Computed values

## monoclinic BiTeO4 (No. 5), Vac_O center, Wyckoff site 4c, atomic coordinates 0.1, 0.3, 0.36
r²SCAN with HSE06 band edges results
remark: further charges may be stable
zero-phonon transition energy for electron capture by the q = +2 defect: 1.98 eV
reorganization energy for electron capture by the q = +2 defect: 1.40 eV
average vibrational quantum for electron capture by a centre of charge +2: 47 meV
HR factor S, lower limit (e⁻ capture, charge state +2): 29.5
classical NMP barrier (e⁻ capture, initial charge state +2): 0.06 eV

## orthorhombic TlVO(SO4)2 (No. 19), Si_V center
r²SCAN with HSE06 band edges results
ZPL (h⁺ capture at q = -1): 1.61 eV
classical barrier ΔE_b for non-radiative hole capture in the -1 charge state: 0.11 eV

## La2NBr2F (Ibam), Zr on La's site
r²SCAN with HSE06 band edges results
remark: further charges may be stable
ZPL (h⁺ capture at q = 0): 3.01 eV
reorganization energy for hole capture by the q = 0 defect: 0.83 eV
average vibrational quantum for hole capture by a center of charge 0: 49 meV
classical barrier ΔE_b for non-radiative hole capture in the 0 charge state: 1.42 eV
vertical emission energy for radiative hole capture by the 0 state: 2.17 eV
full width at half maximum of the emission band at 300 K for hole capture at charge 0: 0.55 eV

## Na3SbO3 (I-43m), Cr on Sb's site
r²SCAN with HSE06 band edges results
zero-phonon transition energy for electron capture by the q = +1 defect: 2.88 eV
reorganization energy for electron capture by the q = +1 defect: 0.95 eV
average vibrational quantum for electron capture by a centre of charge +1: 79 meV
HR factor S, lower limit (e⁻ capture, charge state +1): 12.1
classical NMP barrier (e⁻ capture, initial charge state +1): 0.98 eV
PL peak position for radiative electron capture by the +1 charge state: 1.93 eV

## tetragonal MgHgSi2P4 (No. 82), Co_Mg center
r²SCAN with HSE06 band edges results
ZPL (h⁺ capture at q = -1): 1.50 eV
reorganization energy for hole capture by the q = -1 defect: 0.22 eV
average vibrational quantum for hole capture by a center of charge -1: 31 meV
lower bound on the Huang–Rhys factor S for hole capture in charge state -1: 7.2
classical barrier ΔE_b for non-radiative hole capture in the -1 charge state: 1.86 eV
vertical emission energy for radiative hole capture by the -1 state: 1.28 eV

## Sr2ZnO3 (Pnma), Li on Zn's site
r²SCAN with HSE06 band edges results
zero-phonon transition energy for electron capture by the q = 0 defect: 3.30 eV
reorganization energy for electron capture by the q = 0 defect: 0.97 eV
average vibrational quantum for electron capture by a centre of charge 0: 46 meV
HR factor S, lower limit (e⁻ capture, charge state 0): 21.0
classical NMP barrier (e⁻ capture, initial charge state 0): 1.40 eV
PL peak position for radiative electron capture by the 0 charge state: 2.33 eV

## orthorhombic MgHg2S3 (No. 44), S_Hg center
r²SCAN+rVV10 with HSE06 band edges results
remark: further charges may be stable
zero-phonon transition energy for electron capture by the q = +1 defect: 0.79 eV
reorganization energy for electron capture by the q = +1 defect: 0.54 eV
average vibrational quantum for electron capture by a centre of charge +1: 24 meV
classical NMP barrier (e⁻ capture, initial charge state +1): 0.03 eV

## chalcopyrite AgAlSe2 (I-42d), Si on Al's site
r²SCAN with HSE06 band edges results
ZPL (h⁺ capture at q = -1): 1.96 eV
reorganization energy for hole capture by the q = -1 defect: 0.77 eV
vertical emission energy for radiative hole capture by the -1 state: 1.19 eV
full width at half maximum of the emission band at 300 K for hole capture at charge -1: 0.48 eV